First-principles data

Within PBEsol+DMFT, HfPdNiAl [F-43m, #216] is found to have a calculated energy band gap of 0.00 eV.

C8H24N4O20P4 [P-1, #2] was studied in HSE06 hybrid DFT, where its calculated energy band gap equals 7.01 eV.